Simulation summary

DFT (r2SCAN) predicts that Sn-119 Moessbauer spectrometry of ZrNbCu₂Sn₄ [#99] has a mean isomer shift against CaSnO3 or SnO2 of 1.78 mm/s.
DFT (r2SCAN) gives Sn-119 Moessbauer spectrometry of HoV₆Sn₆ [#191] a mean isomer shift against CaSnO3 or SnO2 of 1.79 mm/s.
DFT (r2SCAN) gives Sn-119 Moessbauer spectrometry of LaAg₂Sn₂ [#129] a mean isomer shift against CaSnO3 or SnO2 of 1.94 mm/s.
DFT (r2SCAN) predicts that the 119Sn Mössbauer spectrum of CaCuSn2 [Cmcm] has a mean isomer shift against CaSnO3 or SnO2 of 1.93 mm/s.